Calculations on C9H10ClNO3 (space group Cc) with r²SCAN+rVV10 yield an energy above hull of 227 meV/atom, a cohesive energy of 4.82 eV/atom and a density of 1.62 g/cm³.
With r²SCAN, we obtain for ilmenite LiNbO₃ an energy above hull of 31 meV/atom, a cohesive energy of 6.07 eV/atom and a density of 4.41 g/cm³. As measured, LiNbO3 (point group 3m, R3c) has a density of 4.7 g/cm³ (single crystal).
Calculations on FeTcF₆ (space group P1̄) with r²SCAN+U yield an energy above hull of 0.0 meV/atom and a density of 4.23 g/cm³.
Calculations on K3V5O14 (space group P31m) with r²SCAN yield an energy above hull of 0.0 meV/atom, a cohesive energy of 5.53 eV/atom and a density of 3.02 g/cm³.
With r²SCAN+rVV10, we obtain for C₁₁H₁₀Cl₂N₂O₉ (space group P2₁2₁2) an energy above hull of 678 meV/atom, a cohesive energy of 4.45 eV/atom and a density of 1.87 g/cm³.
Calculations on C₁₄H₁₅BrO (space group P2₁) with r²SCAN+rVV10 yield an energy above hull of 161 meV/atom, a cohesive energy of 4.85 eV/atom and a density of 1.60 g/cm³.
With r²SCAN+rVV10, we obtain for YGaF₆ (space group C2/m) an energy above hull of 119 meV/atom, a cohesive energy of 5.21 eV/atom and a density of 4.51 g/cm³.
Calculations on Al₂Si₂O₅(OH)₄ (space group Cc) with r²SCAN+rVV10 yield an energy above hull of 9 meV/atom, a cohesive energy of 5.53 eV/atom and a density of 2.66 g/cm³. When it is measured, the density is 2.6 g/cm³ (dickite, 298 K, X-ray).
With r²SCAN+rVV10, we obtain for Ca₃BiP (space group P4/mbm) an energy above hull of 25 meV/atom, a cohesive energy of 3.75 eV/atom, a density of 3.87 g/cm³ and a formation energy with spin-orbit coupling of -1.184 eV/atom.
Calculations on elpasolite Rb₂KGaF₆ (space group Fm3̄m) with r²SCAN yield an energy above hull of 0.0 meV/atom, a cohesive energy of 4.11 eV/atom and a density of 3.85 g/cm³.
Calculations on Cs₂CrCl₆ (space group P6₃mc) with r²SCAN+U+rVV10 yield an energy above hull of 64 meV/atom and a density of 3.48 g/cm³.
With r²SCAN, we obtain for SrScSi4N7 (space group P63mc) an energy above hull of 0.0 meV/atom, a cohesive energy of 5.97 eV/atom and a density of 3.94 g/cm³.
Calculations on Ba₂ZrTe₂S₂ (space group I4/mmm) with r²SCAN+rVV10 yield an energy above hull of 0.0 meV/atom, a cohesive energy of 5.13 eV/atom, a density of 5.18 g/cm³ and a formation energy with spin-orbit coupling of -2.042 eV/atom.
With r²SCAN, we obtain for Tl₂Ag₂NpS₄ (space group C2/m) an energy above hull of 3 meV/atom, a cohesive energy of 3.77 eV/atom, a density of 7.46 g/cm³ and a formation energy with spin-orbit coupling of -0.815 eV/atom.
Calculations on BeS (space group R3m) with r²SCAN yield an energy above hull of 0.0 meV/atom, a cohesive energy of 4.60 eV/atom and a density of 2.36 g/cm³. As measured, BeS (F-43m) has a cohesive energy of 200 kcal/mol (four-coordinate structure). As measured, BeS (cubic, F-43m) has a density of 2.36 g/cm³ (298 K).
Calculations on KLa2NbO6 (space group C2/m) with r²SCAN yield an energy above hull of 0.0 meV/atom, a cohesive energy of 6.51 eV/atom and a density of 5.32 g/cm³.